Simulation summary

* MgCoNiGa intermetallic (space group F-43m): DFT-r2SCAN distance to the convex hull 94 meV/atom, atomization energy per atom 3.68 eV/atom, density of states at the Fermi level 0.29 per eV per atom, unenhanced Sommerfeld coefficient γ 2.76 mJ/(mol K²), ρ 6.98 g/cc
* Y5Si4 (space group P21/c): DFT-r2SCAN distance to the convex hull 11 meV/atom, atomization energy per atom 5.20 eV/atom, density of states at the Fermi level 0.44 per eV per atom, unenhanced Sommerfeld coefficient γ 9.36 mJ/(mol K²), ρ 4.37 g/cc [experiment: Y5Si4 (phase not stated): density 4.51 g/cm³ (X-ray)]
* cerium protactinium uranium nitride (Ce2PaUN4) (space group P2/m): DFT-r2SCAN distance to the convex hull 8 meV/atom, atomization energy per atom 6.57 eV/atom, density of states at the Fermi level 0.50 per eV per atom, unenhanced Sommerfeld coefficient γ 9.52 mJ/(mol K²), ρ 10.66 g/cc, formation energy with SOC -1.726 eV/atom
* IrAg2Zn8 intermetallic (space group Immm): DFT-r2SCAN distance to the convex hull 67 meV/atom, atomization energy per atom 2.33 eV/atom, density of states at the Fermi level 0.25 per eV per atom, unenhanced Sommerfeld coefficient γ 6.5 mJ/(mol K²), ρ 9.45 g/cc, formation energy with SOC -0.084 eV/atom